DFT results

Y$_2$Ni$_2$Ir in C2/c by r2SCAN → calculated energy band gap 0.00 eV
MgRhSb in F-43m by LDA → softest optical mode frequency at q = 0 (negative if unstable) 175.2 cm-1
ZnGaAlSe$_4$ in I-4 by r2SCAN (remark: signs depend on the cell's orientation) → piezoelectric stress coefficient e$_{14}$ 0.07 C/m², piezoelectric stress coefficient e$_{15}$ 0.01 C/m², piezoelectric stress coefficient e$_{31}$ 0.00 C/m², piezoelectric stress coefficient e$_{36}$ 0.10 C/m²
SrAg$_x$Cu$_{1-x}$SF (x = 0.5) in P4/nmm, chemically disordered alloy by r2SCAN (remark: The cell didn't keep the structure that is given, since its atoms moved up to 1.3 Å from their sites and the atoms of one kind of site moved 0.43 Å together, so its values are those of a distorted form) → average Ag–Ag bond length 3.07 Å, ⟨Ag–Cu⟩ bond length 3.08 Å, ⟨Ag–S⟩ bond length 2.75 Å, average Cu–Cu bond length 2.74 Å, ⟨Cu–S⟩ bond length 2.76 Å
Mg$_3$BiSb in P-1 by r2SCAN+rVV10 → calculated min. direct gap 1.12 eV, calculated band gap including spin-orbit coupling 0.83 eV
Pa6NpN12 in R-3 by r2SCAN → largest spin magnetic moment in an atom-centered sphere 1.11 μB
La$_2$MgAlO$_6$ in R-3 by r2SCAN → La 5d PDOS per atom integrated over occupied states 1.2, occupied La 5d band center relative to the Fermi level -2.36 eV, La 4f PDOS per atom integrated over occupied states 0.2, occupied La 4f band center relative to the Fermi level -1.48 eV, Al 3p PDOS per atom integrated over occupied states 0.6, occupied Al 3p band center relative to the Fermi level -3.30 eV
MgPd$_2$Au$_8$ in Immm by r2SCAN → L* (CIELAB colour) 79, colour parameter a* 1, b* coordinate in CIELAB colour space 4, chroma (C*$_{ab}$) 4
Y$_4$Ag$_3$In$_2$ in C2/m by r2SCAN → reflectance at a wavelength of 450 nm 49 %, reflectance at a wavelength of 550 nm 52 %, reflectance at a wavelength of 633 nm 54 %, reflectance at a wavelength of 650 nm 54 %
MgCdTe2 in P-4m2, electrons by HSE06 + SOC → thermoelectric power at 600 K and a carrier density of 1e+18 cm⁻³ -345 uV/K, thermoelectric power at 600 K and a carrier density of 1e+19 cm⁻³ -163 uV/K, thermoelectric power at 600 K and a carrier density of 1e+20 cm⁻³ -56 uV/K
Cs$_2$WI$_6$ in Fm-3m by r2SCAN+U+rVV10 shifted to the HSE06 gap → static index of refraction (electronic only) 2.24, optical permittivity ε$_{opt}$ 5.00, index of refraction at 589 nm 2.21, photon energy hν at the 1 per micron onset of direct absorption 1.46 eV, calculated absorption onset relative to the band gap 0.47 eV, photon energy hν at the 10 per micron onset of direct absorption 1.69 eV
Ge-fresnoite (Ba$_2$TiGe$_2$O$_8$) in P4bm by r2SCAN → modulus of elasticity in shear 14.3 GPa, E-modulus 40.4 GPa, Poisson's coefficient ν 0.41, ρ 4.80 g/cm³, K 72.6 GPa, universal anisotropy index A^U 58 [measured: density 4.89 g/cm³ (fresnoite type, powder, X-ray)]
Sc$_8$PtAl$_2$ in Immm by r2SCAN → Sc 3d PDOS per atom integrated over occupied states 1.9, occupied Sc 3d band center relative to the Fermi level -1.35 eV, Pt 5d PDOS per atom integrated over occupied states 8.9, occupied Pt 5d band center relative to the Fermi level -4.21 eV, Al 3p PDOS per atom integrated over occupied states 2.9, occupied Al 3p band center relative to the Fermi level -1.91 eV
Zr$_2$TiIr$_3$ in Immm by r2SCAN → mean interband ε″ (800–2500 nm) 32
Sb4Se3 in R-3m by r2SCAN + SOC (remark: The undoped crystal's own electrons and holes change the coefficient by 10 μV/K or more up to 10¹⁹ per cm³ at 300 K, up to 10²⁰ at 600 K and up to 10²⁰ at 900 K, and the second set's often at heavier doping and lower temperature too. Those values, of which some even have their sign reversed, hang on the gap, and on giving electrons and holes the same relaxation time. r2SCAN usually makes a gap too narrow. HSE06 gives these bands a gap of 0.04 eV) → intrinsic thermopower at room temperature 52 uV/K, intrinsic thermopower at 600 K 20 uV/K
WC-type ZrTe by the RPA on formation and cohesion (on r2SCAN's orbitals) → cohesive energy in the random-phase approximation 5.14 eV/atom
CsKNa$_2$Li$_{12}$Si$_4$O$_{16}$ in I4/m by r2SCAN → EFG tensor eigenvalue V$_{zz}$ for Si 0.98 ×10²¹ V/m², EFG asymmetry parameter η at the Si site 0.58
BaSrCuO$_3$ in C2/m, 300 K by r2SCAN → a-axis κ$_{ph}$ within one 100 nm crystallite 3.2 W m-1 K-1, κ$_L$ along b in a single 100 nm grain 4.5 W m-1 K-1, lattice contribution to the thermal conductivity along c within one grain of size 100 nm 3.0 W m-1 K-1
Cu$_3$Mn in R-3m by PBEsol (remark: not the ground state) → net magnetization 0.86 μ_B/atom
Y$_2$IrPd$_3$Ge$_4$ in P-4m2 by r2SCAN → ħω_p (intraband, unscreened) 4.64 eV, minimum unscreened ħω_p over polarizations 4.27 eV, lowest plasmon frequency 15.54 eV, localized surface plasmon resonance quality factor −ε$_1$/ε$_2$ at 633 nm 0.47, total solar absorptance of an opaque surface 42 %, VLT (10 nm film) 34 %
Li$_4$Sr$_3$Ge$_2$N$_6$ in C2/m, conduction electrons by HSE06 + SOC → thermoelectric power at 900 K and a carrier density of 1e+18 cm⁻³ -621 uV/K, thermoelectric power at 900 K and a carrier density of 1e+19 cm⁻³ -425 uV/K, thermoelectric power at 900 K and a carrier density of 1e+20 cm⁻³ -248 uV/K, thermoelectric power at 900 K and a carrier density of 1e+21 cm⁻³ -99 uV/K
NaLiSiAs$_2$ in C2/m by r2SCAN shifted to the HSE06 gap → calculated absorption onset relative to the band gap 0.31 eV, photon energy hν at the 10 per micron onset of direct absorption 2.39 eV, α$_{direct}$ at λ = 589 nm 3.5 per μm, ideal PCE at 0.5 μm absorber thickness (direct transitions only) 14.7 %
interface of In$_{0.625}$Ga$_{0.375}$As$_{0.75}$Sb$_{0.25}$ with GaAs$_{1-x}$Sb$_x$ (x = 0.9375), strained to InAs (001) by HSE06 + SOC → conduction band discontinuity ΔE$_c$ (positive if higher in GaAs$_{0.0625}$Sb$_{0.9375}$) 0.682 eV, valence band discontinuity ΔE$_v$ (positive if higher in In$_{0.625}$Ga$_{0.375}$As$_{0.75}$Sb$_{0.25}$) -0.268 eV, calculated band gap E$_g$ of In$_{0.625}$Ga$_{0.375}$As$_{0.75}$Sb$_{0.25}$ 0.134 eV, calculated band gap E$_g$ of GaAs$_{0.0625}$Sb$_{0.9375}$ 0.548 eV
WAlSi in P3212 by r2SCAN (remark: metallic, and in good metals electrons carry most of the heat) → Pugh's ductility index (B/G) 1.48, longitudinal acoustic velocity 6.48 km/s, speed of sound (transverse waves) 3.86 km/s, v$_m$ 4.28 km/s, Debye temperature (Θ$_D$) 526 K, minimum lattice thermal conductivity 1.4 W m-1 K-1
TaMoS$_2$Te$_2$ in Pm, 2D form, number of layers: 3 by HSE06 → calculated energy band gap 0.00 eV
Ca-ended CaZrO$_3$(010) with a K(110) overlayer by r2SCAN+rVV10 (remark: this method failed a lab check: a work of adhesion's change between two substrates) → work of separation (WoS) 0.37 J/m^2, metal–substrate work of adhesion W$_a$ (not exceeding 2σ_metal) 0.26 J/m^2, equilibrium contact angle 0 deg
Ta$_3$Nb$_2$Au in P4/mmm by r2SCAN → modulus of elasticity in shear 53.5 GPa, E-modulus 147 GPa, Poisson's coefficient ν 0.38, ρ 14.3 g/cm³, K 197 GPa, universal anisotropy index A^U 0.14
Ca$_2$AlGeO$_6$ in P2$_1$/c, (001) surface plane by r2SCAN+rVV10 → γ$_{surf}$ 1.05 J/m^2
CsAgB$_2$Cl$_8$ in P-3 by r2SCAN+rVV10 → Cs 5p PDOS per atom integrated over occupied states 6.0, centre of gravity of the occupied Cs 5p states with respect to the top of the valence band -6.45 eV, Ag 4d PDOS per atom integrated over occupied states 9.9, centre of gravity of the occupied Ag 4d states with respect to the top of the valence band -1.50 eV, B 2p PDOS per atom integrated over occupied states 2.1, Cl 3p PDOS per atom integrated over occupied states 5.3
LaIr$_2$SnP in P4/nmm by r2SCAN → EFG tensor eigenvalue V$_{zz}$ for P -3.11 ×10²¹ V/m², EFG asymmetry parameter η at the P site 0.00
trigonal Mg$_4$Ta$_2$O$_9$(0001) covered by cubic YMg(111) by r2SCAN+rVV10 (remark: this method failed a lab check: work of separation) → work of interfacial separation 2.37 J/m^2
Zn$_2$CdSe$_3$ in Cmc2$_1$ by HSE06 (remark: doubtful: it includes the strain energy of another functional's geometry) → mixing energy relative to CdSe and ZnSe in the P63mc structure 3.851 meV atom⁻¹